First-principles data

RaUSi2O8 (Cmcm, no. 63) | DFT (r2SCAN) | energy above hull 0.0 meV/atom | cohesive energy 6.47 eV/atom | density 5.89 g/cm³ | formation energy with spin-orbit coupling -3.234 eV/atom
junction between SrZrO3 and PbZrO3, coherently strained to (001)-oriented PbZrO3 | a dielectric-dependent hybrid+SOC (remark: this method failed a lab check: barrier for electrons) | electron barrier from the first layer into the second -1.155 eV
Ta2Ru3Zn (P4/mmm) | DFT (r2SCAN) | plasma frequency 2.68 eV | rms Fermi velocity 3.83 ×10⁵ m/s | resistivity times mean free path 32.1 ×10⁻¹⁶ Ω m² | lowest plasma frequency 0.72 eV | highest plasma frequency 3.24 eV | resistivity times mean free path along best axis 22.5 ×10⁻¹⁶ Ω m²
HgCd2Se3 (Cc, no. 9), Hg vacancy, at the allowed chemical potentials that minimize its formation energy | r²SCAN+rVV10 with HSE06 band edges (remark: further charges may be stable) | formation energy with Fermi level in mid gap 1.82 eV
Na4Be(NH2)6 (Fdd2, no. 43) | DFT (r2SCAN) | distance to the next valence band 0.00 eV
Zr3SeS5 (R3, no. 146) | DFT (LDA) | volume 21.5 Å³ per atom
Ag3PO4 (R3c) | DFT (r2SCAN) | strongest infrared line 975 cm-1 | strongest infrared line's intensity 1857 km/mol | total infrared intensity 4051 km/mol | highest polar longitudinal frequency 1030 cm-1
junction between In0.25Ga0.75As0.75Sb0.25 and In0.25Al0.625Ga0.125As0.375Sb0.625, coherently strained to (001)-oriented GaAs0.25Sb0.75 | HSE06+SOC | electron barrier from the first layer into the second 0.895 eV | hole barrier from the first layer into the second 0.126 eV | theoretical first layer's gap 0.311 eV | theoretical second layer's gap 1.33 eV